First-principles data

DFT (PBEsol) run on tetragonal ordered Mg0.5Cd0.25Hg0.25Se [I-42m, No. 121] finished: theoretical width of the largest electronic gap close to EF = 0.977 eV, theoretical energy of the lowest unoccupied state relative to the highest occupied state = 0.977 eV
LAK run on trigonal GeC [P3m1, No. 156], Ga_Ge center (site 5 of 5), 1 out of 15 finished: theoretical width of the largest electronic gap close to EF = 2.491 eV, theoretical energy of the lowest unoccupied state relative to the highest occupied state = 0.000 eV